double perovskite Ca2LaRuO6
functional: DFT (r2SCAN)
net magnetic moment: 0.00 μB per formula unit

Sc10Al3Sn3 in P-62m
functional: DFT (PBE)
net moment per formula unit: 0.00 μB

CoNiBe3 in No. 107
functional: DFT (r2SCAN)
total magnetic moment per formula unit: 0.00 μ_B

Fe2Co2Pd in No. 139
functional: DFT (PBEsol)
remark: another spin order may be lower
total spin moment per formula unit: 8.91 μB

Co3Ge2S2 in No. 166
functional: DFT (PBEsol)
total spin moment: 0.42 μB/formula unit

Mg2Pt5Zn3 in Pmmm
functional: DFT (r2SCAN)
net moment per formula unit: 0.00 μB

K2CoF6 in Fm-3m
functional: PBEsol+SOC
magnetic moment: 1.00 μB/formula unit

BaPtSn2Bi in I4mm
functional: DFT (r2SCAN)
total magnetic moment per formula unit: 0.00 μB

V4NiSn in No. 124
functional: DFT (PBE)
remark: another spin order may be lower
magnetic moment: 0.82 μB per formula unit

Mn2Co4SiB in No. 123
functional: DFT (r2SCAN)
total spin moment per formula unit: 9.02 μB

FePd6 in No. 12
functional: DFT (r2SCAN)
net moment: 5.41 μB/formula unit

PrZn3MnN4 in No. 156
functional: DFT (r2SCAN)
remark: 4f moments left out; the magnetic order is undecided
magnetic moment: 4.00 μB/formula unit

Mg3FeF8 in Cmmm
functional: TPSS
remark: another spin order may be lower
total magnetic moment per formula unit: 4.00 μB

Ta2CS2 in No. 156
functional: r²SCAN+rVV10
total magnetic moment: 0.00 μB/formula unit

KCr2Si2O8 in No. 8
functional: DFT (r2SCAN)
remark: the magnetic order is undecided
total magnetic moment per formula unit: 5.00 μB

Pb2PtMoF12 in No. 12
functional: DFT (PBE)
remark: another spin order may be lower
total magnetic moment: 2.00 μB/formula unit

ZnH4C4O4 in No. 5
functional: DFT (r2SCAN)
total magnetic moment per formula unit: 0.00 μB

Li2Al3AsS4 in No. 1
functional: DFT (r2SCAN)
magnetic moment: 0.00 μB per formula unit

CsTlTi4V6O24 in P21
functional: r²SCAN+U
magnetic moment: 0.00 μB per formula unit

Rb4NpI7 in No. 12
functional: r²SCAN+U
total magnetic moment per formula unit: 4.00 μB

MoCl3 in P63/mcm
functional: r²SCAN+U+rVV10
total spin moment: 0.00 μB per formula unit

Nb3Mo3AlSn in No. 25
functional: r²SCAN+rVV10
total magnetic moment per formula unit: 0.00 μB

KPd3O5 in Cm
functional: HSE06+D3
net moment: 0.00 μB/formula unit

CaBe2N2 in I4/mcm
functional: r²SCAN+rVV10
total magnetic moment per formula unit: 0.00 μ_B

LuMg2TaO6 in No. 146
functional: hybrid DFT (HSE06)
net moment per formula unit: 0.00 μB

VTa2NbO8 in No. 44
functional: optB88-vdW
remark: another spin order may be lower
total magnetic moment: 3.00 μB per formula unit

Ca6RuBi2 in No. 14
functional: DFT (r2SCAN)
net magnetic moment: 0.00 μB/formula unit

Ba2HfTaO6 in No. 225
functional: DFT (r2SCAN)
total spin moment per formula unit: 0.00 μB

Fe4Ni7Rh in No. 2
functional: DFT (r2SCAN)
net magnetic moment: 17.66 μB/formula unit

MnCoNiAl in No. 99
functional: DFT (PBEsol)
remark: another spin order may be lower
magnetic moment per formula unit: 4.55 μB

Nb2BAs in P63/mmc
functional: DFT (r2SCAN)
magnetic moment per formula unit: 0.00 μB

K2NaFeF6 in Fm-3m
functional: r²SCAN+U
magnetic moment per formula unit: 0.00 μB